- Cu2ZnGaTe4 in I-42m, (001) surface, ending in half a plane of Cu over 2 Te: r²SCAN+rVV10 surface energy γ 0.55 J/m²
- TaMoSe$_2$S$_2$ in P2/c, (100) surface plane: r2SCAN surface energy γ 0.04 J/m²
- T2-MgAl$_2$C$_2$, (01$\bar{1}$1) surface plane: r2SCAN surface energy γ 1.60 J/m²
- Fr4MnCl6 in I4/mmm, (112) surface, no spin: r²SCAN+U+rVV10 surface energy γ 0.26 J/m²
- Ti5CrN6 in C2/m, (010) surface, 13.3 Å film: BLYP (remark: not the ground state; doubtful: it includes the strain energy of another functional's geometry) surface energy γ 2.20 J/m²
- HfNb$_2$Ge in Cmcm, (001) surface plane, 8.1 Å film: HSE06 (remark: doubtful: it includes the strain energy of another functional's geometry) surface energy γ 2.40 J/m²
- Y$_4$CN in Imma, (110) surface plane, 5.0 Å film: HSE06 (remark: doubtful: it includes the strain energy of another functional's geometry) surface energy γ 0.91 J/m²
- HfZr$_3$Sb$_2$P$_2$ in P3m1, (11$\bar{2}$0) surface plane, 9.5 Å film: SG4 (remark: doubtful: it includes the strain energy of another functional's geometry) surface energy γ 1.83 J/m²
- Co2V2O5(SeO3)2 in P21/m, (001) surface, ending in 2 O over Se: r²SCAN+U surface energy γ 0.16 J/m²
- CdIn$_4$Sb$_4$S in Imm2, (110) surface plane: r2SCAN surface energy γ 0.51 J/m²
- PdSeS in Cc, (31$\bar{1}$) surface plane: r²SCAN+rVV10 (remark: may be polar) surface energy γ 0.98 J/m²
- CoRu3 in P-6m2, (10-12) surface: r2SCAN surface energy γ 2.85 J/m²
- Ir$_2$NbAl in Fm$\bar{3}$m, (110) surface plane: r2SCAN (remark: perhaps lowered by a distortion) surface energy γ 1.36 J/m²
- KNbO$_2$(SeO$_4$)·H$_2$O in P2$_1$/c, (10$\bar{2}$) surface plane: r2SCAN surface energy γ 0.31 J/m²
- Hf$_2$Co in I4/mcm, (312) surface plane: r2SCAN surface energy γ 2.14 J/m²
- Zr(SO4)2 in Pnma, (001) surface, ending in half a plane of O over O, SO2, O, Zr, S, O, 2 O, 2 O, O, S, Zr, O, SO2, O and 2 O: r2SCAN surface energy γ 0.31 J/m²